Simulation summary

Task: estimate the PET-OMat-S (machine-learned potential) result for Y2CoNi4Si3 [P-4m2].
Answer: conventional cell volume (Z = 1) 147.7 Å³

Q: What does PET-OMat-S (machine-learned potential) give for CrB4 (chromium tetraboride) [Pnnm]?
A: The unit cell volume (10 atoms) is 73.78 Å³.